First-principles data

## Cu$_{2}$CdGeTe$_{4}$(001) (I-42m) covered by tungsten mononitride (10-10) (P-6m2)
r2SCAN+rVV10 results
remark: this method failed a lab check: work of separation
work of separation: 0.58 J/m²

## I-42d ZnGeAs2(101) on I-42d AgInS2(101), fit 2
r2SCAN+rVV10 results
work of separation: 0.75 J/m²
shortest distance across: 2.34 Å

## LiPb(11-20) (R-3m) covered by magnesium(0001) (P6$_{3}$/mmc), lattice match 3
r2SCAN+rVV10 results
work of separation: 1.08 J/m²
shortest distance across: 2.88 Å
contact potential: -0.0160 eV

## Ti$_{3}$Ge(110) (I-4) covered by vanadium dihydride (111) (Fm-3m)
r2SCAN+rVV10 results
work of separation: 2.76 J/m²
shortest distance across: 1.87 Å
contact potential: 0.812 eV